Calculated properties

K3Tl3H4F2 in C2 by PBEsol → unit cell volume (24 atoms) 498.5 Å³, volume per atom 20.77 Å³
Ag2TeSeS2 in Cmc21 by r²SCAN+rVV10 → unit cell volume 622.3 Å³, number of formula units Z 4
Mn3Sn in P63/mmc by PBEsol → unit cell volume 106.0 Å³, number of formula units Z 2
Ba2AuInCl8 in P4mm by PBE+D3(BJ) → unit-cell volume (Z = 1) 347.9 Å³, volume per atom 28.99 Å³
AsGa2AlP4 in P-4m2 by PBEsol → unit cell volume (8 atoms) 170.0 Å³
CdAsS2Br in C2/m by LDA → unit cell volume 440.1 Å³, number of atoms in the cell 20
V2TaSn in Cmcm by HSE06 → unit-cell volume (Z = 4) 257.5 Å³
TiSi3O8 in Cmmm by PET-OMAD-S (machine-learned potential) → volume of the conventional unit cell (Z = 2) 203.2 Å³